Calculated properties

[r2SCAN] Ca9 O12 Sc2 (C2/m), (010) slab: γ_surf = 1.58 J/m2
[r2SCAN+rVV10] magnesium bromide (P-3m1), (10-10) slab, terminated by Br over Mg: γ_surf = 0.35 J/m2
[r2SCAN] Co13 Fe2 (C2/m), (40-1) slab: γ_surf = 2.63 J/m2
[r2SCAN] cubic rubidium cadmium fluoride, (210) slab, terminated by half a layer of RbF over CdF2: γ_surf = 0.59 J/m2
[r2SCAN] B20 PtAl, (100) slab, terminated by PtAl over PtAl: γ_surf = 1.55 J/m2
[r2SCAN+rVV10] K1 Pt1 Rb1 (Pnma), (111) slab: γ_surf = 0.41 J/m2
[r2SCAN] Al2 B2 Ge1 O12 Zr2 (C2), (100) slab: γ_surf = 1.19 J/m2
[PBEsol] In3Al2P3As2 (Imm2), (100) surface, 4.1 Å film: γ_surf = 0.59 J/m2